First-principles data

We ran r²SCAN+U fit to orders, Monte Carlo on MnInCl3 [Pm-3m] and found that its Néel temperature by the fit to orders is 106 K.

We ran WC on cubic VFeSb and found that its energy of formation is -0.27 eV per atom.

We ran DFT-PBE on TiWSi [P3m1] and found that its volume is 16.1 Å³ per atom.

We ran DFT-PBEsol on löllingite-type ruthenium diarsenide (+2% biaxial strain parallel to (001), zero out-of-plane strain) and found that its mean distance to the nearest neighbour is 2.484 Å, its shortest distance from Ru to its first shell of neighbours is 2.484 Å and its longest distance from Ru to its first shell of neighbours is 2.497 Å.

When Ce2SbN2 [I4/mmm] is calculated with DFT-r2SCAN, the density is 6.79 g/cm³, the cohesive energy is 5.51 eV/atom and the states at Fermi level is 0.22 per eV per atom.

We ran r²SCAN+D4 on CdSO4 [Cmcm] and found that its density is 4.46 g/cm³ and its energy above competing phases is 6 meV/atom. Experimentally, CdSO4 (Pmn21) has a density of 4.691 g/cm³ (293 K).

When YFe2Ge2 [I4/mmm] is calculated with DFT-PBEsol, the shear modulus is 66 GPa and the Young's modulus is 171 GPa.

When trifluoramine oxide [Cc] is calculated with r²SCAN+D4, the density is 2.20 g/cm³ and the energy above competing phases is -129 meV/atom.